| Crystal | Symmetry | Functional | Remark | Result |
|---|---|---|---|---|
| FeOCl | No. 29 | r²SCAN+U+rVV10 | - | total magnetic moment 0.00 μB/formula unit |
| Ba2SrCo3O6 | C2 | LDA | another spin order may be lower | total spin moment per formula unit 8.90 μB |
| Rh2MoWO10 | No. 25 | r2SCAN | doubtful; another spin order may be lower | magnetic moment per formula unit 1.36 μB |
| FeNi6Cu | P4/mmm | HSE06 | - | net magnetic moment 8.18 μB per formula unit |